Simulation summary

* Ba2MnScTe5 in Cmc21: r2SCAN+rVV10 magnitude of the Sc quadrupole coupling constant 5.91 MHz, highest Sc NQR frequency 1.15 MHz